Simulation summary

Task: estimate the GW (G₀W₀@r²SCAN) result for Ba3Ga3TaSi2O14 (P321).
Answer: calculated least direct gap 6.54 eV, quasiparticle weight at valence top 0.77, quasiparticle weight at conduction bottom 0.83, calculated band gap with spin-orbit coupling 6.44 eV and calculated least direct gap with spin-orbit coupling 6.54 eV

Task: estimate the r²SCAN+rVV10 result for C16H12O2S2 (P21/c).
Answer: energy above hull 199 meV/atom, cohesive energy 5.18 eV/atom and density 1.55 g/cm³